Computed values

compound, symmetry, method, result
1T-TiTe2, No. 164, optB88-vdW, conventional cell volume (Z = 1) 83.22 Å³
aluminum vanadium sulfide AlVS4, No. 82, GGA-PBEsol, unit cell volume (Z = 2) 266.1 Å³; volume per atom 22.18 Å³
MgAu2Al, P63/mmc, EAM (force field), unit cell volume (8 atoms) 154.4 Å³; volume per atom 19.30 Å³
Ba2HfFeO6, Fm-3m, SCAN, conventional cell volume 527.1 Å³; number of atoms in the cell 40
lanthanum rhenium boride LaRe2B2, No. 139, PET-OMat-S (machine-learned potential), unit cell volume 173.3 Å³; number of formula units Z 2
ordered Ga0.75Al0.25P0.75Sb0.25, No. 25, DFT-LDA, cell volume V (8 atoms) 172.5 Å³
ordered Ge0.25Si0.75, No. 31, GFN1-xTB (tight binding), volume of the conventional unit cell 180.4 Å³; number of atoms in the cell 8
LaCuPCl, No. 160, PET-MAD-S 1.6 (machine-learned potential), "conventional cell volume (hexagonal axes, 12 atoms) 381.7 Å³"
Tl2Pd2O5, P42/mmc, r²SCAN, volume of the unit cell 255.8 Å³; number of formula units Z 2
CdCN2, No. 166, r2SCAN+rVV10, "unit cell volume (hexagonal axes, Z = 3) 156.4 Å³"
bismuth oxide Bi2O3, No. 36, optB86b-vdW, cell volume (20 atoms) 369.4 Å³; volume per atom 18.47 Å³
scandium silver selenide ScAgSe2, No. 164, r²SCAN, unit cell volume 87.27 Å³; number of formula units Z 1
In3Se2S, Cm, PBE+D3(BJ), unit cell volume (Z = 4) 671.8 Å³
thallium aluminum fluoride TlAlF4, No. 140, PET-MAD-S 1.6 (machine-learned potential), cell volume (Z = 4) 328.4 Å³; volume per atom 13.69 Å³
Rb2In4IClBr4, No. 65, r²SCAN, conventional cell volume 934.5 Å³; number of formula units Z 2; volume per atom 38.94 Å³
ZnSnSiO5, No. 67, r2SCAN+rVV10, unit-cell volume (32 atoms) 377.3 Å³; volume per atom 11.79 Å³